With r²SCAN, we obtain for InAg2Sc2 (No. 127) a reflectivity for light of wavelength 450 nm of 48 %, a reflectivity for light of wavelength 550 nm of 55 %, a reflectivity for light of wavelength 633 nm of 52 % and a reflectivity for light of wavelength 650 nm of 51 %.
With r²SCAN, we obtain for SnPd14Ti (No. 123) an imaginary part of the dielectric constant due to interband transitions at 0.5 eV of 94, an imaginary part of the dielectric constant due to interband transitions at 0.75 eV of 68, an imaginary part of the dielectric constant due to interband transitions at 1 eV of 46, an imaginary part of the dielectric constant due to interband transitions at 1.25 eV of 45, an imaginary part of the dielectric constant due to interband transitions at 1.5 eV of 40 and an imaginary part of the dielectric constant due to interband transitions at 2 eV of 24.
Calculations on a Cl–vacancy defect pair (Cl_{O}–V_{Al}) in alpha-Al2O3 with r²SCAN (remark: Cl_O–v_Al can rearrange into a lower defect) yield a trap level E_t − E_v (+1/0) of 0.64 eV, a trap level E_t − E_v (0/-1) of 1.02 eV and a trap level E_t − E_v (-1/-2) of 1.43 eV.
With r²SCAN, we obtain for IrLiNa2O4 (No. 10) (at 300 K) a wavenumber below which vibrational modes carry 50% of the heat current of 100 1/cm and a wavenumber below which vibrational modes carry 90% of the heat current of 318 1/cm.
Calculations on a substitutional N impurity at the S site (N_{S}) in AgBaSF (No. 129) with r2SCAN with HSE06 band edges yield a ZPL (h⁺ capture at q = -1) of 1.39 eV, a relaxation energy E_rel (hole capture, initial charge -1) of 0.79 eV, a mean phonon energy of the q → q + 1 hole-capture transition with q = -1 of 14 meV, a lower-bound Huang-Rhys factor for capture of a hole by the defect with charge -1 of 55.1, a classical barrier for nonradiative hole capture in charge state -1 of 0.11 eV and a peak emission energy E_em for hole capture at charge -1 (if radiative) of 0.59 eV.
Calculations on Zn6Pd3La2 (10-10) (No. 189) (13.2 Å film) with PBEsol yield a surface energy per unit area of 1.16 J/m².
With r2SCAN with HSE06 band edges, we obtain for interstitial O (O_{i}) in lithiowodginite (Ta3LiO8) a no. of unpaired electrons for defect charge +4 of 0.00, a no. of unpaired electrons for defect charge +3 of 1, a no. of unpaired electrons for defect charge +2 of 0.00, a no. of unpaired electrons for defect charge +1 of 1, a no. of unpaired electrons for defect charge 0 of 0.00 and a no. of unpaired electrons for defect charge -2 of 0.00.
Calculations on Heusler TiCo2Ge with r2SCAN + spin-orbit coupling yield an orbital moment per Co atom (M ∥ a) of 0.028 Bohr magnetons and an orbital moment per Ti atom (M ∥ a) of -0.010 Bohr magnetons.
Calculations on a neutral Zr-on-Pd antisite in ZrPd2 (I4/mmm) (27-atom cell) with HSE06 yield a D(E) averaged from about 0.4 eV below to about 0.4 eV above E_F of 0.387 states/eV per atom.
With r2SCAN+rVV10, we obtain for Bi3In3La2 (No. 47) a real permittivity ε′ at 633 nm of -13 and an absorptive part ε_2 of the complex permittivity for 633 nm light of 18.
Calculations on LiF(100) on top of CaF2(111) with r2SCAN+rVV10 yield a W_sep of 0.336 J/m², a shortest interfacial contact distance of 1.95 Å and an interface dipole of -0.275 eV.
With r²SCAN, we obtain for AgPTe (010) (No. 62) an E_vac − E_F of 5.17 eV.
With r²SCAN, we obtain for In2K2Rb4O5 (No. 12) an occupation n_4p per Rb atom of 5.9, a mean energy of the filled rubidium 4p states measured from the valence band edge of -11.17 eV, an occupation n_3p per K atom of 5.9, a mean energy of the filled potassium 3p states measured from the valence band edge of -13.81 eV, an occupation n_5s per In atom of 0.8 and a mean energy of the filled indium 5s states measured from the valence band edge of -4.46 eV.
With r2SCAN+rVV10, we obtain for MnC6H2O4N2·2H2O (No. 2) (remark: without LO-TO splitting) an ω_max(Γ) of 3380 1/cm.
With r²SCAN, we obtain for Ag3BrF5 (No. 12) a first-neighbor distance r(Ag–F) of 2.02 Å and a first-neighbor distance r(Ag–Br) of 2.50 Å.
With LDA, we obtain for AlCu2Ag (110) (No. 99) (4.3 Å film) a D(E) averaged from about 0.2 eV below to about 0.2 eV above E_F of 0.521 states/eV per atom.